Calculated properties

- C26H28O4 (space group P-1): r²SCAN+rVV10 hole effective mass at 4° from [011] 1.4 m_0, hole eff. mass (12° from a) 26 m_0, hole effective mass at 24° from [01−1] 35 m_0
- CdBeSe2 (space group Pmc2_1): r²SCAN hole effective mass along [100] 0.24 m_0, b-axis hole mass mh,b 1.9 m_0, hole effective mass along the c axis 2.0 m_0
- K2PdO3 (space group P6_3/mcm): r²SCAN m* of holes parallel to the (001) plane 14 m_0, hole effective mass along the c axis 1.4 m_0
- Rb2PO3F (space group Pnma): r²SCAN b-axis hole mass mh,b 3.5 m_0, hole effective mass along the c axis 4.5 m_0, hole effective mass along [100] 43 m_0
- CsPuTaO6 (space group Imma): r²SCAN b-axis hole mass mh,b 3.0 m_0, hole effective mass along the c axis 27 m_0
- C7H8O5 (space group C2/c): r²SCAN+rVV10 hole effective mass along [100] 4.2 m_0, b-axis hole mass mh,b 12 m_0, effective mass of holes along c* 21 m_0
- C12H28N4O2P2 (space group P-1): r²SCAN+rVV10 hole effective mass at 23° from [1−11] 1.7 m_0, hole effective mass at 9° from [111] 2.5 m_0, hole effective mass at 25° from [11−1] 12 m_0
- MgFeAlCr3O8 (space group P1): r²SCAN+U hole eff. mass (9° from a) 12 m_0
- C6H6BBrO2 (bromobenzeneboronic acid) (space group P-1): r²SCAN+rVV10 b-axis hole mass mh,b 1.1 m_0, hole eff. mass (13° from ab-plane normal) 3.6 m_0, mh at 3° to the (100) plane normal 17 m_0
- C10H14N2O6S2 (space group P2_1/c): r²SCAN+rVV10 hole effective mass along the c axis 2.2 m_0, b-axis hole mass mh,b 2.3 m_0
- AgB2PO6 (space group C2/c): r²SCAN+rVV10 valence-band hole effective mass at an angle of 5° to c 2.3 m_0, b-axis hole mass mh,b 11 m_0, mh at 5° to the (100) plane normal 28 m_0
- C17H13F4NOS (space group P-1): r²SCAN+rVV10 hole eff. mass (15° from a) 2.4 m_0, valence-band hole effective mass at an angle of 7° to c 14 m_0
- CsTl2MgCl5 (space group Immm): r²SCAN+rVV10 hole effective mass along the c axis 0.39 m_0, hole effective mass along [100] 1.6 m_0, b-axis hole mass mh,b 3.6 m_0
- NHS2O4F2 (space group P21): r²SCAN+rVV10 b-axis hole mass mh,b 11 m_0, hole effective mass along [10−1] 16 m_0
- ZnNiPtO4 (space group Imma): r²SCAN+U hole effective mass along [100] 0.84 m_0, hole effective mass along the c axis 19 m_0
- Cr4OF11 (space group P2): r²SCAN+U hole effective mass along the c axis 5.0 m_0
- BaGeS2 (space group Pmc2_1): r²SCAN+rVV10 hole effective mass along [100] 0.35 m_0, hole effective mass along the c axis 1.2 m_0, b-axis hole mass mh,b 1.6 m_0
- Ra2ZrSe4 (space group I4/mmm): r²SCAN+rVV10 m* of holes parallel to the (001) plane 1.1 m_0, hole effective mass along the c axis 0.71 m_0
- PbCrNbO6 (space group P-31c): r²SCAN+U m* of holes parallel to the (001) plane 18 m_0, hole effective mass along the c axis 5.5 m_0
- C12H12O7 (space group P-1): r²SCAN+rVV10 hole eff. mass (2° from a) 4.3 m_0, hole mass 2° off the (010) normal 7.9 m_0
- CsMnScS3 (space group Cmcm): r²SCAN+rVV10 hole effective mass along the c axis 3.0 m_0, b-axis hole mass mh,b 5.6 m_0, hole effective mass along [100] 5.6 m_0
- CsLi2F3 (space group Cmcm): r²SCAN hole effective mass along [100] 8.7 m_0, b-axis hole mass mh,b 8.7 m_0, hole effective mass along the c axis 23 m_0
- Rb3NbPoSe3 (space group R3m): r²SCAN+rVV10 m* of holes parallel to the (001) plane 3.5 m_0, hole effective mass along the c axis 1.7 m_0
- Fe11Ga13O32 (space group P-1): r²SCAN+U hole effective mass at 7° from [1−10] 4.6 m_0, hole effective mass at 6° from [110] 28 m_0